DFT results

Within r2SCAN, Co5Si (C2/m) is found to have a N(E_F) of 0.65 per eV per atom.
Within r2SCAN, amorphous Si40Hf31Zr29 oxide (remark: a learned potential made the glass) is found to have a static relative permittivity ε_r of 11.443.
V6C3N (R3) was studied in r2SCAN, where its V 3d projected DOS at the Fermi level (states/eV per V atom) equals 1.06, its C 2p projected DOS at the Fermi level (states/eV per C atom) equals 0.12 and its N 2p projected DOS at the Fermi level (states/eV per N atom) equals 0.11.
Ba2ZnSb (Amm2) was studied in r2SCAN+rVV10, where its minimum zinc–antimony bond distance d_min equals 2.96 angstrom, its minimum barium–zinc bond distance d_min equals 3.52 angstrom and its minimum barium–antimony bond distance d_min equals 3.54 angstrom.
Within r2SCAN, Ag2SiP2 (I-42d) is found to have an energy above the hull (EAH) of 0.0 meV/atom, an E_coh of 3.55 eV/atom and a density ρ of 5.53 g cm⁻³.
Within r2SCAN, RbBaZnF6 (Imma) is found to have a size of the Ba NMR quadrupolar coupling C_Q of 59.5 MHz, a maximum barium nuclear quadrupole resonance (NQR) frequency of 29.7 MHz, a V_zz(Zn) of -7.94 ×10²¹ V/m², a zinc electric field gradient (EFG) asymmetry parameter of 0.01, a size of the Zn NMR quadrupolar coupling C_Q of 23.4 MHz and a maximum zinc nuclear quadrupole resonance (NQR) frequency of 7.03 MHz.
Within r2SCAN, La2Pt4GaSi3 (P-4m2) is found to have a ħω_p of 4.25 eV, a square root of the mean-square Fermi velocity of 5.23 ×10⁵ m/s, a λ × ρ_0 of 14.8 ×10⁻¹⁶ Ω m², a plasma frequency along the direction where it is lowest of 1.88 eV, a highest plasma frequency ω_p in any direction of 5.03 eV and a resistivity × MFP along the best axis of 10.6 ×10⁻¹⁶ Ω m².
Within r2SCAN+rVV10, C15H17AuBrN5 (P-1) is found to have an electron effective mass m* of 2.10 m_e.
Within r2SCAN, LaMnCuC (P4/nmm) is found to have a bare conduction-electron plasma energy E_p of 1.66 eV, a minimum unscreened plasma energy over polarizations of 1.04 eV, an energy of the lowest plasmon mode of 11.35 eV, a fraction of incident sunlight absorbed by an opaque specimen of 47 %, a visible light transmittance of a 10 nm film of 27 % and an energy width ΔE of the hyperbolic window of 0.00 eV.
HgTl2SnI4 (C2/m) was studied in r2SCAN, where its average distance from Tl to its 8 nearest neighbors equals 3.577 angstrom.
Within HSE06, BeZnTe2 (P3m1) ((0001)-plane biaxial strain: -1.5%) is found to have a theoretical minimum direct band gap of 2.817 eV.
Within r2SCAN+U, Mn2FeTa6O18 (C2/m) is found to have an energy above the hull (EAH) of 6 meV/atom, a density ρ of 8.05 g cm⁻³ and a formation energy with SOC of -2.947 eV/atom.
Y2BiSb (P4/mmm) was studied in r2SCAN, where its magnetization M equals 0.00 μ_B/atom.
Nb4Ge2CN (P-3m1) was studied in r2SCAN, where its real part ε_1 of the complex permittivity for 633 nm light equals -5.4 and its ε_2 at 633 nm equals 23.
Within r2SCAN+rVV10 with HSE06 band edges, tetragonal Ga2AsP(100) [zincblende (110)] covered by cubic Y2Ti2O7(110) is found to have an E_v(Y2Ti2O7) - E_v(Ga2AsP) of -3.27 eV and an E_c(Y2Ti2O7) - E_c(Ga2AsP) of -0.52 eV.
La2PdCuGe4 (Amm2) was studied in r2SCAN, where its (1/ρ)(dρ/dT) at 300 K equals 0.35 % per K, its volume resistivity at 77 K equals 9.9 μΩ·cm, its electrical resistivity ρ at 300 K of a 8 nm wire oriented along the most favourable of the three axes equals 63 μΩ·cm, its current-weighted carrier mean free path ℓ (300 K) equals 5.4 nm, its Drude relaxation time at 300 K equals 8.8 fs and its electronic thermal conductivity κ_e at 300 K estimated using the Wiedemann-Franz law equals 14 W/(m·K).
Within HSE06, Cs2TlAlCl6 (Fm-3m) is found to have a theoretical E_gap of 4.83 eV.
F on O's site next to N on O's site in ZrSiO4 (I41/amd) was studied in r2SCAN, where its metastable (4+/3+) defect level above the top of the valence band equals -0.35 eV, its metastable (3+/2+) defect level above the top of the valence band equals 0.04 eV and its metastable (0/1-) defect level above the top of the valence band equals 5.25 eV.
Within LDA, HfTiCoNi (Amm2) is found to have a mean density of states in a window of roughly ±0.2 eV centred on E_F of 0.857 states/eV per atom and a mean Fermi velocity ⟨v_F⟩ of 2.567 10⁵ m/s.
Within MS-PBEl, ScAgF4 (P4/mmm) is found to have a volume per atom of 13.3 Å^3/atom.
Within HSE06, PbZr3O8(112) surface (I-42m) (top layer 2 O, then O, from the bulk band edges) is found to have a surface ionization potential (IP) of 7.82 eV.
Ti3Ag2Al (P4/mmm) was studied in HSE06, where its magnetization M equals 0.53 μ_B/atom.
Within r2SCAN with HSE06 band edges, N on Se's site in Cu2ZnSnSe4 (I-42m) (in the growth that favours it most) is found to have a defect formation energy with E_F halfway between the VBM and CBM of 2.89 eV.
Within r2SCAN with HSE06 band edges, a Pb-on-Bi substitution in Bi3In5S12 (C2/m) (4i, frac. coords. 0.45 0 0.29, growth conditions minimizing the defect's E_form) is found to have an E_form at the VBM (q = +1) of 0.79 eV and an E_form at the VBM (q = -1) of 1.08 eV.